DFT results

At the vdW-DF level, hafnium(IV) silicate (HfSiO4) (Cmmm, no. 65) shows a unit cell volume (Z = 2) of 127.6 Å³.
According to MACE-MPA-0 (machine-learned potential), NiRhCo8Pt (Cm, no. 8) has a unit cell volume of 260.2 Å³ and a number of formula units Z of 2.
At the r2SCAN+rVV10 level, GeSb4Se7 (P-3m1) shows a unit cell volume of 315.3 Å³, a number of atoms in the cell of 12 and a volume per atom of 26.27 Å³.
According to AM05, Pb2CaSnTe4 (P2/m, no. 10) has a unit cell volume of 262.5 Å³, a number of atoms in the cell of 8 and a volume per atom of 32.82 Å³.
At the MACE-MPA-0 (machine-learned potential) level, Cs2Cd2OSe2 (C2/m) shows a unit cell volume (14 atoms) of 431.8 Å³.
According to r2SCAN+rVV10, AcMoBO6 (P1, no. 1) has a unit cell volume (Z = 2) of 241.6 Å³ and a volume per atom of 13.42 Å³.
At the r2SCAN+U+rVV10 level, TlSrMnCl5 (C2/c, no. 15) shows a unit cell volume of 999.0 Å³, a number of formula units Z of 4 and a volume per atom of 31.22 Å³.
According to DFT-r2SCAN, LaCo2Ni2B4 (P-4, no. 81) has a unit cell volume (Z = 2) of 194.2 Å³ and a volume per atom of 10.79 Å³.